r²SCAN+rVV10 run on Pmmn TaNi3(100) on R3m InGaZnO4(11-20) (remark: this method failed a lab check: work of separation) finished: work of separation = 2.49 J m⁻²